| Crystal | Space group | Functional | Result |
|---|---|---|---|
| FeCoAs | P-62m | DFT-r2SCAN | unit-cell volume 112.1 Å³; number of formula units Z 3; volume per atom 12.46 Å³ |
| Sn3S5Se | R3 | r2SCAN+rVV10 | cell volume (hexagonal axes, 27 atoms) 637.8 Å³ |
| CdBi$_2$ | P6/mmm | DFT-PBE | volume of the conventional unit cell 91.95 Å³; number of formula units Z 1 |
| PdNiGeSi | Pmn2$_1$ | DFT-PBE | unit-cell volume 115.7 Å³; number of atoms in the cell 8 |
| V$_3$CuN | Pm$\bar{3}$m | DFT-PBEsol | cell volume (Z = 1) 57.35 Å³ |
| Zr$_3$Au | P4/mmm | MS-PBEl | unit-cell volume (4 atoms) 85.85 Å³ |
| paraelectric BaAl$_2$O$_4$ | - | PET-OMAD-S (machine-learned potential) | cell volume 207.9 Å³; number of formula units Z 2 |
| La$_2$CeBr$_6$ | C2/m | r2SCAN+rVV10 | unit cell volume 596.0 Å³; number of atoms in the cell 18; volume per atom 33.11 Å³ |
| CaBiBS4 | C2/m | HSE06+D3 | conventional cell volume (Z = 4) 654.2 Å³ |
| BiSc3O6 | R-3 | DFT-PBEsol | cell volume (hexagonal axes) 408.2 Å³; number of formula units Z 3 |
| CaMg$_2$Y$_3$ | P4/mmm | DFT-r2SCAN | cell volume V 186.6 Å³; number of formula units Z 1 |
| Pd3Ni3AgAu2In6 | R3 | DFT-PBEsol | unit cell volume (hexagonal axes, 45 atoms) 795.0 Å³ |
| FeMn3PtNi3 | P-4m2 | PET-OMat-S (machine-learned potential) | cell volume V (Z = 1) 98.23 Å³; volume per atom 12.28 Å³ |
| Pb2Sn2Se2TeS | Pmm2 | SCAN | unit cell volume 234.7 Å³; number of formula units Z 1 |
| SrZnOSe | P6$_3$mc | r2SCANh | unit-cell volume (Z = 2) 164.9 Å³; volume per atom 20.61 Å³ |
| YAgTe2 | C2/m | LAK | unit cell volume (Z = 4) 536.7 Å³; volume per atom 33.55 Å³ |